DFT results

crystal & space group & theory & energy offset between the first and second valence bands [eV] \\
\hline
tetragonal rubidium hexabromotellurate(IV) & - & r2SCAN+rVV10 & 0.52 \\
Ga$_{27}$As$_{25}$N$_2$ & P1 & DFT-r2SCAN & 0.01 \\
C$_6$H$_6$BIO$_2$ & P$\bar{1}$ & r2SCAN+rVV10 & 0.06 \\
Sr2InTaO6 & P21/c & DFT-r2SCAN & 0.00 \\
Cd$_5$OS$_4$ & I$\bar{4}$m2 & DFT-r2SCAN & 0.00 \\
PbCl$_6$F$_2$ & P$\bar{1}$ & r2SCAN+rVV10 & 0.22 \\
C9H8MgN2O6 & Cc & r2SCAN+rVV10 & 0.09 \\
Na$_2$InSbCl$_6$ & R3 & r2SCAN+rVV10 & 1.07 \\
Ba3ZnB5O10(PO4) & Pmn21 & DFT-r2SCAN & 0.00 \\
Ba(SCN)Cl & P2$_1$/m & DFT-r2SCAN & 0.01 \\
Sr$_2$Ca$_2$P$_2$O & I4/mmm & DFT-r2SCAN & 0.00 \\
SrCaYBiO$_6$ & P$\bar{1}$ & DFT-r2SCAN & 0.01 \\